Computed values

r2SCAN+rVV10 run on orthorhombic SnGeSeS (Pmc2_1) finished: lattice contribution to the thermal conductivity at 300 K, maximized over direction (Boltzmann equation, r2SCAN functional) = 3.33 W m⁻¹ K⁻¹
r2SCAN+rVV10 run on ZnBe4Se5 (R3m), temperature: 300 finished: lattice contribution to the thermal conductivity at 300 K, maximized over direction (Boltzmann equation, r2SCAN functional) = 37.96 W m⁻¹ K⁻¹, average lattice thermal conductivity κL at 300 K without isotope scattering (Boltzmann transport equation, r2SCAN) = 39.19 W m⁻¹ K⁻¹, four-phonon contribution to the total scattering rate of heat-carrying phonons at 300 K (BTE, r2SCAN) = 8.8 %, r2SCAN BTE mean free path Λ50 at 50% thermal conductivity accumulation at 300 K = 79.9 nm, κph,a (300 K, r2SCAN BTE) = 37.96 W m⁻¹ K⁻¹, b-axis lattice thermal conductivity at 300 K from the Boltzmann transport equation with r2SCAN = 37.96 W m⁻¹ K⁻¹